compound & symmetry & method & remark & result \\
\hline
Tl₃ScSi₂Te₆ & P3̄1c & HSE & - & calculated smallest direct band-gap energy Eg,dir 1.68 eV \\
Zn3(PO4)2·H2O & P21/c & HSE & - & calculated smallest direct band-gap energy Eg,dir 5.56 eV; calculated Eg^SOC 5.56 eV \\
Tl₂Sc₂US₆ & C2/m & HSE & - & calculated smallest direct band-gap energy Eg,dir 2.41 eV \\
HoCoB₅O₁₀ & P2₁/c & HSE & 4f levels left out & calculated smallest direct band-gap energy Eg,dir 5.05 eV \\